First-principles data

1. BaCd2C3N6 (space group C2/m, #12): BLYP conventional cell volume (24 atoms) 393.2 Å³, volume per atom 16.38 Å³
2. Li2Sn5 (space group P4/mbm, #127): r2SCAN conventional cell volume 328.4 Å³, number of formula units Z 2, volume per atom 23.46 Å³
3. InNbCN (space group P-6m2): PET-MAD-S 1.6 (machine-learned potential) conventional cell volume 95.52 Å³, number of atoms in the cell 8
4. magnesium selenide (space group P4_2/mnm, #136): r²SCAN+rVV10 conventional cell volume (Z = 4) 216.9 Å³, volume per atom 27.11 Å³
5. Mg9NiAg6 (space group Pm-3m): r2SCAN conventional cell volume (Z = 1) 286.6 Å³, volume per atom 17.91 Å³
6. RbKSc2S4 (space group P-6m2, #187): PET-MAD-S 1.6+D3(BJ) (machine-learned potential) conventional cell volume (8 atoms) 185.6 Å³
7. AuCu2Mg (space group I-4m2, #119): PET-MAD-S 1.6 (machine-learned potential) conventional cell volume (8 atoms) 115.3 Å³
8. Cu3Au-type NiPt3: SevenNet-0 (machine-learned potential) conventional cell volume (4 atoms) 58.25 Å³
9. Hf2S2SeTe (space group P3m1, #156): rev-vdW-DF2 conventional cell volume 146.9 Å³, number of atoms in the cell 6
10. WAlO4 (space group C2/m, #12): PBEsol conventional cell volume 238.7 Å³, number of atoms in the cell 24
11. K3Mg2CdF9 (space group P-3m1, #164): r2SCAN conventional cell volume (15 atoms) 208.2 Å³, volume per atom 13.88 Å³
12. B2 PdCu (space group Pm-3m): HSE06 conventional cell volume 27.03 Å³, number of atoms in the cell 2, volume per atom 13.52 Å³
13. MgCu4Sn (space group F-43m, #216): r2SCAN conventional cell volume (Z = 4) 341.5 Å³
14. Lu6Os6Ga16Si (space group Fm-3m, #225): r2SCAN conventional cell volume 1996 Å³, number of formula units Z 4, volume per atom 17.21 Å³
15. ErPtSb (space group P42/mmc): PBEsol conventional cell volume (6 atoms) 143.3 Å³
16. TaW3S3Se5 (space group P3m1, #156): rev-vdW-DF2 conventional cell volume 238.9 Å³, number of atoms in the cell 12, volume per atom 19.91 Å³
17. HfMoN2 (space group P-6m2, #187): MACE-MPA-0 (machine-learned potential) (remark: doubtful: it relaxed to a cell whose proportions differ from the given one's by over 8%) conventional cell volume (4 atoms) 43.49 Å³
18. CsInCl4 (space group P4_2/nmc, #137): PBEsol conventional cell volume 447.0 Å³, number of atoms in the cell 12, volume per atom 37.25 Å³
19. PtFe3 (space group R-3m, #166): EAM (force field) conventional cell volume (hexagonal axes, 12 atoms) 146.8 Å³
20. RbAg3Te2 (space group P-3m1, #164): r2SCAN conventional cell volume (6 atoms) 219.5 Å³, volume per atom 36.58 Å³
21. Ta2NbCN2 (space group Pm, #6): r2SCAN conventional cell volume (6 atoms) 70.02 Å³, volume per atom 11.67 Å³
22. UPt4Cu (space group F-43m, #216): MS1 conventional cell volume 395.8 Å³, number of atoms in the cell 24, volume per atom 16.49 Å³
23. V4O5 (space group I4/m): r²SCAN+U conventional cell volume 182.3 Å³, number of atoms in the cell 18
24. BiCu3O4 (space group P2_1/c, #14): r²SCAN+rVV10 conventional cell volume 404.2 Å³, number of formula units Z 4
25. strontium aluminum tantalate (space group C2/m, #12): PBEsol conventional cell volume (Z = 2) 235.2 Å³
26. HgN3 (space group P21/c): HSE06+D3 conventional cell volume (16 atoms) 276.1 Å³
27. Pb2SO (space group Pmma, #51): MACE-MPA-0 (machine-learned potential) conventional cell volume 178.4 Å³, number of atoms in the cell 8
28. wurtzite gallium mononitride (space group P6_3mc, #186): vdW-DF-cx conventional cell volume (Z = 2) 46.63 Å³, volume per atom 11.66 Å³
29. CdScPS (space group R3m): SCAN conventional cell volume (hexagonal axes) 304.8 Å³, number of atoms in the cell 12, volume per atom 25.40 Å³
30. Pd4CoNi4 (space group I4/mmm, #139): r2SCAN conventional cell volume (Z = 2) 228.0 Å³, volume per atom 12.67 Å³
31. Co21B6Sb2 (space group Fm-3m, #225): r2SCAN conventional cell volume (Z = 4) 1158 Å³
32. MgPt2Al (space group P4/mmm): r2SCAN conventional cell volume (Z = 1) 59.88 Å³, volume per atom 14.97 Å³